Computed values

PBEsol+DMFT predicts that Rh₂NiSe₆ [P1̄] has a Sommerfeld coefficient γ of 9.900 mJ/(mol K²). r2SCAN+rVV10 predicts that BaZn₂Sb₂ [Pnma] has a vibrational contribution to the entropy at 50 K of 39.0 J/(mol K), a vibrational contribution to the entropy at 100 K of 95.5 J/(mol K), a vibrational contribution to the entropy at 200 K of 171.5 J/(mol K), a vibrational contribution to the entropy at 298 K of 219.5 J/(mol K), a vibrational contribution to the entropy at 600 K of 305.5 J/(mol K) and a vibrational contribution to the entropy at 1000 K of 368.5 J/(mol K).